Crystal	Space group	Case	Functional	Remark	Result
amorphous La2O3	-	As on La's site, mean over sites	r2SCAN	the same calculation in HSE06 failed its lab check; a learned potential made the glass	(+1/+2) thermodynamic transition level above the valence band edge 2.46 eV; (0/+1) thermodynamic transition level above the valence band edge 0.46 eV; (-1/0) thermodynamic transition level above the valence band edge 3.02 eV; (0/+2) thermodynamic transition level above the valence band edge 1.46 eV
AgInSeS	Cc	vacant Se site (Vac_Se)	DD-RSH-CAM	-	(0/+2) thermodynamic transition level above the valence band edge 0.63 eV; (0/+2) thermodynamic transition level below the conduction band edge 1.00 eV
HfO2	Pca21	N on O's site next to Si on Hf's site	PBE0	some electrons of N_O–Si_Hf(-2) may be the host's own	(-2/-1) thermodynamic transition level above the valence band edge 5.73 eV
Al2Ge2O7	C2/c	vacant Al site (Vac_Al)	HSE06	further charges may be stable	(+1/+2) thermodynamic transition level above the valence band edge 0.83 eV; (+1/+2) thermodynamic transition level below the conduction band edge 4.79 eV; (-2/+1) thermodynamic transition level above the valence band edge 2.18 eV; (-2/+1) thermodynamic transition level below the conduction band edge 3.44 eV; (-3/-2) thermodynamic transition level above the valence band edge 3.56 eV; (-3/-2) thermodynamic transition level below the conduction band edge 2.06 eV